Formula; Symmetry; Functional; Result
NpCm2O6; P-3m1; r2SCAN meta-GGA; VB1–VB2 splitting in the spin channel of the VBM 0.00 eV
NaPdUS3; Cmcm; r2SCAN meta-GGA; VB1–VB2 splitting in the spin channel of the VBM 0.00 eV
monoclinic EuI2; -; r2SCAN+rVV10; "VB1–VB2 splitting in the spin channel of the VBM 0.00 eV; separation of the valence-band edges of the two spin channels 2.35 eV"
SrNb10SiO19; P63; r2SCAN meta-GGA; VB1–VB2 splitting in the spin channel of the VBM 0.00 eV
tetragonal NdCdCr2O8; #119; r2SCAN+U; VB1–VB2 splitting in the spin channel of the VBM 1.97 eV
monoclinic RbTlFe2I8; #12; r2SCAN+U+rVV10; VB1–VB2 splitting in the spin channel of the VBM 0.00 eV
Ag2UO2(PO4)2; C2/m; r2SCAN meta-GGA; VB1–VB2 splitting in the spin channel of the VBM 0.22 eV
monoclinic CsK2CrF6; #14; r2SCAN+U; "VB1–VB2 splitting in the spin channel of the VBM 0.00 eV; separation of the valence-band edges of the two spin channels 2.23 eV"
cubic RaSrBiFeO6; #216; r2SCAN+U; VB1–VB2 splitting in the spin channel of the VBM 0.54 eV
triclinic Ag3(PO4)2; #1; r2SCAN meta-GGA; VB1–VB2 splitting in the spin channel of the VBM 0.03 eV
Na2Ni(CO3)2; R-3; r2SCAN+U; VB1–VB2 splitting in the spin channel of the VBM 0.05 eV
orthorhombic ScCrO3; #62; r2SCAN+U; VB1–VB2 splitting in the spin channel of the VBM 0.00 eV
monoclinic Co2InBr8; #12; r2SCAN+U+rVV10; VB1–VB2 splitting in the spin channel of the VBM 0.08 eV
rhombohedral BiFeO3; #148; r2SCAN+U; VB1–VB2 splitting in the spin channel of the VBM 0.08 eV
monoclinic Tl2US3; #11; r2SCAN+rVV10; VB1–VB2 splitting in the spin channel of the VBM 0.00 eV
orthorhombic MgCdNp2O8; #65; r2SCAN meta-GGA; VB1–VB2 splitting in the spin channel of the VBM 0.00 eV
monoclinic Mg5CrSe6; #12; r2SCAN meta-GGA; VB1–VB2 splitting in the spin channel of the VBM 1.14 eV
Rb3PuBr7; Cm; r2SCAN+rVV10; VB1–VB2 splitting in the spin channel of the VBM 0.04 eV
tetragonal Mn4OF6; #137; r2SCAN+U; VB1–VB2 splitting in the spin channel of the VBM 0.05 eV
K3USn2Se6; C2/m; r2SCAN+rVV10; VB1–VB2 splitting in the spin channel of the VBM 0.12 eV
Ba2VSi2O8; P4bm; r2SCAN+U; VB1–VB2 splitting in the spin channel of the VBM 1.61 eV
monoclinic NaNd2IrO6; #14; r2SCAN meta-GGA; VB1–VB2 splitting in the spin channel of the VBM 0.00 eV
monoclinic V2AtCl5; #6; r2SCAN+U+rVV10; VB1–VB2 splitting in the spin channel of the VBM 0.00 eV
monoclinic NaNi(CO3)(SO4); #4; r2SCAN+U; VB1–VB2 splitting in the spin channel of the VBM 0.02 eV